## YAgAu in P4/nmm
r2SCAN results
total DOS at the Fermi energy calculated with SOC: 0.33 per eV per atom

## La3MgSn12 in P4/mmm
r2SCAN results
total DOS at the Fermi energy calculated with SOC: 0.56 per eV per atom

## DyPdPb in P$\bar{6}$2m
r2SCAN results
total DOS at the Fermi energy calculated with SOC: 0.31 per eV per atom

## In3Ga2Bi4 in C2/m
r2SCAN+rVV10 results
total DOS at the Fermi energy calculated with SOC: 0.45 per eV per atom

## MnCrTe$_3$ in R$\bar{3}$
r2SCAN+rVV10 results
total DOS at the Fermi energy calculated with SOC: 0.29 per eV per atom

## Hf$_4$TiN$_4$ in I4/m
r2SCAN results
total DOS at the Fermi energy calculated with SOC: 0.40 per eV per atom
cohesive energy with SOC: 7.03 eV per atom

## ZrTe$_2$S in P2$_1$/m
r2SCAN+rVV10 results
total DOS at the Fermi energy calculated with SOC: 0.18 per eV per atom

## Ti$_3$ReRh$_2$ in P4/mmm
r2SCAN results
total DOS at the Fermi energy calculated with SOC: 0.59 per eV per atom

## Sc$_3$Ir$_7$Si$_4$ in C2/m
r2SCAN results
total DOS at the Fermi energy calculated with SOC: 0.31 per eV per atom
cohesive energy with SOC: 6.41 eV per atom

## Sc4InBiN2 in P-6m2
r2SCAN results
total DOS at the Fermi energy calculated with SOC: 0.48 per eV per atom

## RbCuAmS$_3$ in Cmcm
r2SCAN+rVV10 results
total DOS at the Fermi energy calculated with SOC: 0.43 per eV per atom

## CaCu$_3$Ir$_4$O$_{12}$ in Im$\bar{3}$
r2SCAN results
total DOS at the Fermi energy calculated with SOC: 0.48 per eV per atom
cohesive energy with SOC: 4.77 eV per atom

## In5GaBi2 in Pbam
r2SCAN+rVV10 results
total DOS at the Fermi energy calculated with SOC: 0.48 per eV per atom

## La6Sn2SbSe3 in C2/m
r2SCAN+rVV10 results
total DOS at the Fermi energy calculated with SOC: 0.26 per eV per atom

## UNH in R$\bar{3}$m
r2SCAN results
total DOS at the Fermi energy calculated with SOC: 0.42 per eV per atom

## Sr$_3$ZnSn$_2$ in Pnma
r2SCAN results
total DOS at the Fermi energy calculated with SOC: 0.37 per eV per atom